Compound; Space group; Functional; Calculated bandgap [eV]
BaSiAs2; I-42d, No. 122; HSE06 hybrid DFT; 1.09